Calculated properties

r²SCAN run on hexagonal Y5ScIn3 (P-62m, no. 189) finished: principal EFG component V_zz at the Sc site = -0.77 ×10²¹ V/m², scandium electric field gradient (EFG) asymmetry parameter = 0.00, Sc NQCC (absolute value) = 4.11 MHz, highest-frequency Sc NQR line = 0.881 MHz
r²SCAN run on rhombohedral RbCe2(PO4)3 (R-3c, no. 167) finished: principal EFG component V_zz at the Rb site = -5.81 ×10²¹ V/m², rubidium electric field gradient (EFG) asymmetry parameter = 0.00, Rb NQCC (absolute value) = 18.7 MHz, highest-frequency Rb NQR line = 9.37 MHz, principal EFG component V_zz at the Ce site = -6.13 ×10²¹ V/m², cerium electric field gradient (EFG) asymmetry parameter = 0.00
r²SCAN run on Co2SnP (Pmmn) finished: principal EFG component V_zz at the Co site = -2.03 ×10²¹ V/m², cobalt electric field gradient (EFG) asymmetry parameter = 0.36, Co NQCC (absolute value) = 20.6 MHz, highest-frequency Co NQR line = 4.36 MHz, principal EFG component V_zz at the Sn site = 7.43 ×10²¹ V/m², tin electric field gradient (EFG) asymmetry parameter = 0.45
r²SCAN run on MnCoPt6 (P4/mmm) finished: principal EFG component V_zz at the Mn site = -0.04 ×10²¹ V/m², manganese electric field gradient (EFG) asymmetry parameter = 0.00, principal EFG component V_zz at the Co site = -2.71 ×10²¹ V/m², cobalt electric field gradient (EFG) asymmetry parameter = 0.00
r²SCAN run on hexagonal LaRu (P6_3/mmc, no. 194) finished: principal EFG component V_zz at the La site = 9.49 ×10²¹ V/m², lanthanum electric field gradient (EFG) asymmetry parameter = 0.00, La NQCC (absolute value) = 47.3 MHz, highest-frequency La NQR line = 10.1 MHz, principal EFG component V_zz at the Ru site = 5.56 ×10²¹ V/m², ruthenium electric field gradient (EFG) asymmetry parameter = 0.00
r²SCAN+U run on triclinic CaFeV(P2O7)2 (P1, no. 1) finished: principal EFG component V_zz at the V site = 7.37 ×10²¹ V/m², vanadium electric field gradient (EFG) asymmetry parameter = 0.71, V NQCC (absolute value) = 9.27 MHz, highest-frequency V NQR line = 1.88 MHz
r²SCAN run on monoclinic Y5Se (Cm, no. 8) finished: principal EFG component V_zz at the Se site = 6.41 ×10²¹ V/m², selenium electric field gradient (EFG) asymmetry parameter = 0.55
r²SCAN run on tetragonal La2NiRuB2N2 (P-4m2, no. 115) finished: principal EFG component V_zz at the B site = -1.23 ×10²¹ V/m², boron electric field gradient (EFG) asymmetry parameter = 0.54, B NQCC (absolute value) = 1.20 MHz, highest-frequency B NQR line = 0.631 MHz, principal EFG component V_zz at the N site = 0.43 ×10²¹ V/m², nitrogen electric field gradient (EFG) asymmetry parameter = 0.63
r²SCAN run on monoclinic Y3Rh4Ga2 (C2/m, no. 12) finished: principal EFG component V_zz at the Ga site = 10.4 ×10²¹ V/m², gallium electric field gradient (EFG) asymmetry parameter = 0.39, Ga NQCC (absolute value) = 43.1 MHz, highest-frequency Ga NQR line = 22.1 MHz
r²SCAN run on orthorhombic Gd2B3C2 (Cmmm, no. 65) finished: principal EFG component V_zz at the Gd site = 15.1 ×10²¹ V/m², gadolinium electric field gradient (EFG) asymmetry parameter = 0.51, Gd NQCC (absolute value) = 462 MHz, highest-frequency Gd NQR line = 241 MHz, principal EFG component V_zz at the C site = -1.05 ×10²¹ V/m², carbon electric field gradient (EFG) asymmetry parameter = 0.78
r²SCAN+rVV10 run on SrCrC (P4/nmm) finished: principal EFG component V_zz at the Sr site = -8.05 ×10²¹ V/m², strontium electric field gradient (EFG) asymmetry parameter = 0.00, Sr NQCC (absolute value) = 59.4 MHz, highest-frequency Sr NQR line = 9.90 MHz, principal EFG component V_zz at the Cr site = 8.99 ×10²¹ V/m², chromium electric field gradient (EFG) asymmetry parameter = 0.00
r²SCAN+U run on trigonal ZnCoIrO6 (P-31c, no. 163) finished: principal EFG component V_zz at the O site = -5.73 ×10²¹ V/m², oxygen electric field gradient (EFG) asymmetry parameter = 0.39, O NQCC (absolute value) = 3.55 MHz, highest-frequency O NQR line = 1.03 MHz
r²SCAN run on hexagonal CaPdCu4 (P-6m2, no. 187) finished: principal EFG component V_zz at the Ca site = 3.41 ×10²¹ V/m², calcium electric field gradient (EFG) asymmetry parameter = 0.00, Ca NQCC (absolute value) = 3.37 MHz, highest-frequency Ca NQR line = 0.722 MHz, principal EFG component V_zz at the Pd site = -6.88 ×10²¹ V/m², palladium electric field gradient (EFG) asymmetry parameter = 0.00
r²SCAN+U run on trigonal SrCoOsO6 (P312, no. 149) finished: principal EFG component V_zz at the Sr site = -2.37 ×10²¹ V/m², strontium electric field gradient (EFG) asymmetry parameter = 0.01, Sr NQCC (absolute value) = 17.5 MHz, highest-frequency Sr NQR line = 2.92 MHz, principal EFG component V_zz at the Co site = 1.78 ×10²¹ V/m²
r²SCAN run on monoclinic Ca2PtAg (P2_1/m, no. 11) finished: principal EFG component V_zz at the Ag site = -6.53 ×10²¹ V/m², silver electric field gradient (EFG) asymmetry parameter = 1
r²SCAN run on Zr11Co4Ga9 (Cmmm) finished: principal EFG component V_zz at the Co site = 6.11 ×10²¹ V/m², cobalt electric field gradient (EFG) asymmetry parameter = 0.20, Co NQCC (absolute value) = 62.1 MHz, highest-frequency Co NQR line = 13.3 MHz
r²SCAN run on Pb2GdSbO6 (C2/m) finished: principal EFG component V_zz at the Pb site = -5.41 ×10²¹ V/m², lead electric field gradient (EFG) asymmetry parameter = 0.93, principal EFG component V_zz at the Gd site = -9.66 ×10²¹ V/m², gadolinium electric field gradient (EFG) asymmetry parameter = 0.65, Gd NQCC (absolute value) = 297 MHz, highest-frequency Gd NQR line = 158 MHz
r²SCAN run on cubic Cr4RuIr (F-43m, no. 216) finished: principal EFG component V_zz at the Cr site = -4.94 ×10²¹ V/m², chromium electric field gradient (EFG) asymmetry parameter = 0.00, Cr NQCC (absolute value) = 17.9 MHz, highest-frequency Cr NQR line = 8.96 MHz, principal EFG component V_zz at the Ru site = 0.00 ×10²¹ V/m², principal EFG component V_zz at the Ir site = 0.00 ×10²¹ V/m²
r²SCAN+rVV10 run on orthorhombic Y5Ir2Te2 (Cmce, no. 64) finished: principal EFG component V_zz at the Te site = 5.70 ×10²¹ V/m², tellurium electric field gradient (EFG) asymmetry parameter = 0.59
r²SCAN run on monoclinic neodymium magnesium titanate (P2_1/c, no. 14) finished: principal EFG component V_zz at the Mg site = 0.22 ×10²¹ V/m², magnesium electric field gradient (EFG) asymmetry parameter = 0.59, Mg NQCC (absolute value) = 1.06 MHz, highest-frequency Mg NQR line = 0.300 MHz, principal EFG component V_zz at the Ti site = 0.93 ×10²¹ V/m², titanium electric field gradient (EFG) asymmetry parameter = 0.81
r²SCAN run on Y2Ag5 (Ibam) finished: principal EFG component V_zz at the Y site = 2.33 ×10²¹ V/m², yttrium electric field gradient (EFG) asymmetry parameter = 0.60
r²SCAN run on monoclinic Ti4Pd3Al2 (C2/m, no. 12) finished: principal EFG component V_zz at the Al site = -1.65 ×10²¹ V/m², aluminum electric field gradient (EFG) asymmetry parameter = 0.57, Al NQCC (absolute value) = 5.86 MHz, highest-frequency Al NQR line = 1.66 MHz
r²SCAN+rVV10 run on Tl4Ac3ScS8 (R-3m) finished: principal EFG component V_zz at the Sc site = 0.31 ×10²¹ V/m², scandium electric field gradient (EFG) asymmetry parameter = 0.00, Sc NQCC (absolute value) = 1.66 MHz, highest-frequency Sc NQR line = 0.355 MHz, principal EFG component V_zz at the Ac site = 19.6 ×10²¹ V/m², actinium electric field gradient (EFG) asymmetry parameter = 0.43
r²SCAN run on rhombohedral Ti8C5O3 (R-3m, no. 166) finished: principal EFG component V_zz at the O site = 0.66 ×10²¹ V/m², oxygen electric field gradient (EFG) asymmetry parameter = 0.27, O NQCC (absolute value) = 0.408 MHz, highest-frequency O NQR line = 0.121 MHz